Computed values

1. monoclinic LaZnHfAs3 in P21/m, #11: r²SCAN volume 23 Å³/atom
2. rhombohedral Tl3VF6 in R-3m, #166: r²SCAN+U mean Bader charge (Tl) 0.88 e, mean Bader charge (V) 2.11 e, mean Bader charge (F) -0.79 e
3. tetragonal NbNi9In2 in P4/mmm, #123: r²SCAN plasma frequency 2.51 eV, rms Fermi velocity 2.28 ×10⁵ m/s, resistivity times mean free path 23.0 ×10⁻¹⁶ Ω m², lowest plasma frequency 2.11 eV, highest plasma frequency 2.68 eV, resistivity times mean free path along best axis 20.9 ×10⁻¹⁶ Ω m²
4. trigonal Zn2Ga3 in P-3m1, #164: r²SCAN wavelength (dip in reflectance) 720 nm, reflectance (dip in reflectance) 83 %
5. tetragonal Li2ZnAt4 in I-42m, #121: r²SCAN+rVV10 field gradient's asymmetry (At) 0.32
6. monoclinic Fe2Pd5 in C2/c, #15, -1.6% uniaxial strain along [010]: GGA-PBEsol lattice constant a 12.11 Å, lattice constant b 4.565 Å, lattice constant c 7.032 Å, density 11.03 g/cm³, mean distance to the nearest neighbour 2.612 Å, shortest distance from Pd to its first shell of neighbours 2.603 Å
7. tetragonal ordered HgTe0.5Se0.5 in P-4m2, #115: vdW-DF3-opt1 volume 32 Å³/atom
8. monoclinic NaBa2Fe2N3 in C2/c, #15: PBEsol+DMFT computed band gap 0.0 eV